Q: What does r2SCAN give for LaRuGa4 intermetallic (Cmcm)?
A: The gallium 4s occupation number per atom is 1.1, the band center ε_4s − EF of occupied Ga states is -6.12 eV, the gallium 4p occupation number per atom is 1.9 and the band center ε_4p − EF of occupied Ga states is -3.11 eV.

Q: What does r2SCAN give for RbOsTeO6 (P312)?
A: The tellurium 5p occupation number per atom is 1.3, the Te 5p-band center vs. VBM (occupied states) is -6.48 eV, the oxygen 2p occupation number per atom is 4.9 and the O 2p-band center vs. VBM (occupied states) is -3.74 eV.

Q: What does r2SCAN give for Sr2AgGe (strontium silver germanide) (P21/m)?
A: The silver 4d occupation number per atom is 9.9, the band center ε_4d − EF of occupied Ag states is -4.95 eV, the germanium 4s occupation number per atom is 1.7, the band center ε_4s − EF of occupied Ge states is -7.96 eV, the germanium 4p occupation number per atom is 4.1 and the band center ε_4p − EF of occupied Ge states is -1.45 eV.

Q: What does r2SCAN give for RbRh(SeO4)2 (R-3)?
A: The oxygen 2p occupation number per atom is 4.8 and the O 2p-band center vs. VBM (occupied states) is -3.73 eV.